First-principles data

crystal; space group; case; method; remark; result
zinc-blende InP; F-43m; Sn on In's site next to interstitial H; hybrid DFT (HSE06); shallow levels aren't counted; "highest stable charge 2 e; lowest stable charge 0 e"
trigonal Ca(OH)₂(0001) on fcc Cu(100); -; -; r²SCAN+rVV10; this method missed its lab check; static permittivity of the film along the normal 4.32
Mg₂Rh₃Ir₃B₄; Pm, monoclinic; -; DFT (r2SCAN); -; "shear modulus 107 GPa; Young's modulus 275 GPa; Poisson ratio 0.29; density 10.8 g/cm³; hydrostatic bulk modulus 211 GPa"
C15 MgCu₂(111) contact on orthorhombic Ge₂ON₂(110); -; -; r²SCAN+rVV10 with HSE06 band edges; this method failed a lab check: a barrier's change between two metals on one substrate; "electron barrier 0.61 eV; hole barrier 3.85 eV"
Sn₂SeS; R3̄m, rhombohedral; -; r²SCAN+rVV10; -; computed band gap 0.0 eV
Hf₃Si₂/InAlAs₂(001) interface; -; -; DFT (r2SCAN); -; interface energy 0.37 J/m²
HfWO5; P-1; -; r²SCANh; -; static dielectric constant 26
alpha-tungstia; P4/nmm, tetragonal; +1.5% [001]/[110] shear strain; optB88-vdW; -; lowest optical phonon at the zone centre (negative if imaginary) -210.6 cm⁻¹
MgIn₆Ga; P4/mmm, tetragonal; -; DFT (r2SCAN); -; "field gradient Vzz (Mg) 0.10 ×10²¹ V/m²; field gradient's asymmetry (Mg) 0.00; quadrupole coupling size (Mg) 0.499 MHz; highest NQR line (Mg) 0.150 MHz; field gradient Vzz (Ga) 1.16 ×10²¹ V/m²; field gradient's asymmetry (Ga) 0.00"
Cu₂HfSe₃; C2/m, monoclinic; electrons; r²SCAN + SOC; The undoped crystal's own electrons and holes change the coefficient by 10 μV/K or more up to 10¹⁸ per cm³ at 600 K and up to 10¹⁹ at 900 K, and the second set's often at heavier doping and lower temperature too. Those values hang on the gap, and on giving electrons and holes the same relaxation time. r2SCAN usually makes a gap too narrow; "highest power factor over relaxation time (300 K) 8.0 ×10¹⁰ W/(m K² s); highest power factor over relaxation time (600 K) 19 ×10¹⁰ W/(m K² s); highest power factor over relaxation time (900 K) 26 ×10¹⁰ W/(m K² s)"
ZnIn₂SnN₄; Pmn2₁, orthorhombic; -; hybrid DFT (HSE06); -; "computed least direct gap 1.01 eV; computed band gap with spin-orbit coupling 1.01 eV"
Cd6SSeTe4; P-3m1; -; DFT (PBEsol); -; computed band gap 0.0 eV
Pb₂RuO₅; I4mm, tetragonal; -; r²SCAN+rVV10; -; formation energy -1.1 eV/atom
Mn₃VS₈; P6₃mc, hexagonal; -; DFT (r2SCAN); -; magnetic moment 0.8 μB/atom
Dy₃CuSiS₇; P6₃, hexagonal; -; DFT (r2SCAN); -; "hole mass (in the ab plane) 1.1 m_e; hole mass (along c) 4.2 m_e"
BaSi₂O₂N₂; Pbcn, orthorhombic; N vacancy; DD-RSH-CAM; -; "transition level above valence band (+3/+2) 1.39 eV; transition level below conduction band (+3/+2) 4.40 eV; transition level above valence band (+2/+1) 3.47 eV; transition level below conduction band (+2/+1) 2.31 eV; transition level above valence band (+1/0) 4.05 eV; transition level below conduction band (+1/0) 1.74 eV"